Q: What does DFT-r2SCAN give for Mg2CdZnTe4 (Amm2)?
A: The ε(0) is 8.9.

Q: What does r²SCAN+rVV10 give for monoclinic C$_{5}$NCl$_{5}$ (Pc, No. 7)?
A: The second-order elastic constant C$_{11}$ is 19.1 GPa, the second-order elastic constant C$_{12}$ is 14.3 GPa, the second-order elastic constant C$_{13}$ is 9.1 GPa, the second-order elastic constant C$_{22}$ is 19.0 GPa, the second-order elastic constant C$_{23}$ is 7.5 GPa and the second-order elastic constant C$_{33}$ is 22.3 GPa.

Q: What does r²SCAN+rVV10 with HSE06 band edges give for O on Cl's site in Be2Te7Cl6 (Pnnm) (site 8h at 0.14 0.15 0.15, in equilibrium with the phases into which the crystal would decompose)?
A: The ΔH$_{f}$ (E$_{F}$ = E$_{VBM}$ + E$_{g}$/2) is 1.87 eV.

Task: estimate the r²SCAN+rVV10 result for amorphous Si64Ca26B10 oxynitride with 39% N (remark: a learned potential made the glass).
Answer: volumetric mass density 2.797 g/cm^3, Young's modulus 112.907 GPa, avg. CN of cations 4.453, avg. bond length 1.929 Å and formation energy -2.283 eV per atom

Task: estimate the DFT-r2SCAN result for tetragonal SrZn$_{4}$Sn$_{3}$ (P4/mmm, No. 123).
Answer: real part of the dielectric constant at a wavelength of 633 nm 0.80 and dielectric loss factor ε″ at 633 nm wavelength 17

Task: estimate the DFT-r2SCAN result for half-Heusler LuNiSb (F-43m) (at 600 K).
Answer: frequency at 50% cumulative lattice thermal conductivity 62 cm⁻¹ and frequency at 90% cumulative lattice thermal conductivity 145 cm⁻¹

Q: What does DFT-r2SCAN give for tetragonal BiMnPa$_{2}$O$_{8}$ (I-4, No. 82)?
A: The spin splitting between the valence band edges is 0.59 eV and the energy of the other spin channel's band edge above the conduction band minimum is 1.56 eV.

Q: What does sX-LDA give for rhombohedral CuInSi$_{2}$O$_{6}$ (R3, No. 146)?
A: The computed energy band gap is 2.81 eV.

Task: estimate the r²SCAN+U shifted to the HSE06 gap result for Bi4FeAl7O18 (P2).
Answer: direct-transition absorption onset at α = 1 × 10⁴ cm⁻¹ 4.25 eV, computed absorption onset relative to the band gap 0.25 eV, direct-transition absorption onset at α = 10 × 10⁴ cm⁻¹ 5.27 eV, optical absorption coefficient for vertical transitions at a wavelength of 589 nm 0.00 per μm and ideal PCE at 0.5 μm absorber thickness (direct transitions only) 0.0 %

Q: What does DFT-r2SCAN give for orthorhombic Rh$_{2}$Sb (Pnma, No. 62)?
A: The absorption cross section per unit volume of a small sphere in water from 400 to 700 nm is 15 μm²/μm³ and the absorption cross section per unit volume of a small sphere in water from 700 to 1350 nm is 4.0 μm²/μm³.

Task: estimate the HSEsol result for hexagonal IrSi$_{3}$ (P6$_{3}$mc, No. 186).
Answer: E$_{form}$ 0.04 eV per atom

Task: estimate the r²SCAN+rVV10 result for triclinic C$_{9}$H$_{11}$O$_{3}$N (P1, No. 1).
Answer: effective hole mass along a direction 3 degrees from the crystallographic b axis 5.2 m0 and m* of holes at 15° from the normal to (001) 43 m0

Task: estimate the PBEsol+DMFT at 600 K with a fixed double counting result for hexagonal Mn$_{2}$SiC (P6$_{3}$/mmc, No. 194) (double counting: fixed, bands: pbesol, kelvin: 600).
Answer: proportion of states on the magnetic ions at the poorer edge of the DMFT band gap, defined as 0 if the gap is absent or set by a broad band 0.00 %

Task: estimate the DFT-r2SCAN result for D019 Mg$_{0.75}$Cd$_{0.25}$.
Answer: real part of the dielectric constant at a wavelength of 633 nm -33 and dielectric loss factor ε″ at 633 nm wavelength 21

Task: estimate the SG4 result for tetragonal PbSn$_{4}$SeTe$_{4}$ (I4mm, No. 107).
Answer: E$_{form}$ -0.33 eV per atom

Q: What does DFT-HSE06 give for Na2MnGaF8 (Cmmm)?
A: The magnitude of the largest Mn magnetic moment within atomic spheres is 3.25 μB.

Q: What does r²SCAN+D3(BJ) give for C on the Se site in tetradymite-type Bi$_{2}$Te$_{2}$Se (1-in-7 replacement)?
A: The a-axis lattice constant is 4.256 Å, the lattice parameter c is 30.44 Å, the ⟨d$_{NN}$⟩ (dopant site, 6-fold coordination) is 2.749 Å and the ΔV$_{atom}$/V$_{atom}$ is -3.811 %.

Q: What does DFT-PBEsol give for Sc2Ni2Ga (Immm)?
A: The bulk modulus K is 122 GPa.

Task: estimate the PET-OMat-S (machine-learned potential) result for monoclinic Pd$_{5}$Ge (C2/m, No. 12).
Answer: E$_{form}$ -0.29 eV per atom

Q: What does DFT-HSE06 give for Zn3Hg4STe6 (R3m)?
A: The computed energy band gap is 0.42 eV.

Q: What does r²SCAN+U give for triclinic CuNi$_{9}$O$_{10}$ (P-1, No. 2)?
A: The atomic volume is 9.2 A^3/atom.

Q: What does DFT-HSE06 give for monoclinic In$_{3}$AsS$_{3}$ (Cm, No. 8) (+3% uniaxial deformation along [001])?
A: The minimum optical phonon frequency ω$_{min}$ at the Γ point (imaginary modes negative) is 38.09 cm⁻¹.

Task: estimate the DFT-r2SCAN result for DyCo3B2 (P6/mmm) (remark: The state that began with all its spins parallel has moments of quite other sizes, and lies 16 meV per spin above this order in r2SCAN, which is far less than in the model. So its spins don't follow the model, and none of these values can be relied on).
Answer: avg. spin mag. moment per Co (own + induced) 0.42 μB

Q: What does DFT-r2SCAN give for β-HfNi$_{3}$ (P6$_{3}$/mmc, No. 194)?
A: The Hf 5d PDOS at E$_{F}$ (states/eV/Hf atom) is 0.12 and the Ni 3d PDOS at E$_{F}$ (states/eV/Ni atom) is 0.20.

Task: estimate the r²SCAN and r²SCAN+rVV10 result for orthorhombic HgCd$_{2}$SeS$_{2}$ (Cmc2$_{1}$, No. 36) (remark: signs depend on the cell's orientation).
Answer: electronic contribution to the Pockels coefficient r$_{33}$ 3.02 pm/V, electronic contribution to the Pockels coefficient r$_{23}$ -1.66 pm/V, electronic contribution to the Pockels coefficient r$_{42}$ -1.63 pm/V, electronic contribution to the Pockels coefficient r$_{13}$ -1.62 pm/V and electronic contribution to the Pockels coefficient r$_{51}$ -1.59 pm/V

Q: What does r²SCAN shifted to the HSE06 gap give for orthorhombic SrScPO (Pmc2$_{1}$, No. 26)?
A: The computed absorption onset relative to the band gap is 0.26 eV, the direct-transition absorption onset at α = 10 × 10⁴ cm⁻¹ is 2.95 eV, the optical absorption coefficient for vertical transitions at a wavelength of 589 nm is 0.00 per μm and the ideal PCE at 0.5 μm absorber thickness (direct transitions only) is 12.0 %.

Q: What does DFT-HSE06 give for Cl on the O site in orthorhombic BaGa$_{4}$O$_{7}$ (Pmn2$_{1}$, No. 31) (4b site (0.13, 0.72, 0.86))?
A: The (0/+) donor level above the valence band is 4.55 eV and the (0/+) donor level below the conduction band is 0.03 eV.

Task: estimate the PET-OMat-S (machine-learned potential) result for monoclinic Ca$_{2}$Fe$_{2}$Ge$_{2}$C (C2/m, No. 12).
Answer: E$_{form}$ -0.38 eV per atom

Q: What does r²SCAN with HSE06 band edges give for Si on the As site in tetragonal ZnAs$_{2}$ (P4$_{3}$2$_{1}$2, No. 96) (8b site (0.17, 0.69, 0.45), under growth conditions most favorable to the defect)?
A: The defect formation energy at the valence band maximum (q = +1) is 1.74 eV, the defect formation energy at the valence band maximum (q = 0) is 1.48 eV and the defect formation energy at the valence band maximum (q = -1) is 1.91 eV.

Task: estimate the r²SCAN+rVV10 result for Cs₄CuAgAs₂ (C2/m, monoclinic).
Answer: phonon free energy at 50 K 13 meV atom⁻¹, phonon free energy at 100 K 3 meV atom⁻¹, phonon free energy at 200 K -34 meV atom⁻¹, phonon free energy at 298 K -82 meV atom⁻¹, phonon free energy at 600 K -274 meV atom⁻¹ and phonon free energy at 1000 K -590 meV atom⁻¹

Task: estimate the HSE06 + SOC result for electrons in Ca4MgF10 (I4/m).
Answer: thermopower at 600 K for a doping level of 1e+18 cm⁻³ -508 μV/K, thermopower at 600 K for a doping level of 1e+19 cm⁻³ -312 μV/K and thermopower at 600 K for a doping level of 1e+20 cm⁻³ -134 μV/K

Task: estimate the r²SCAN+rVV10 result for a monoclinic GaAl$_{2}$Sb$_{3}$(010) slab (Cc, No. 9).
Answer: surface ionisation energy 4.98 eV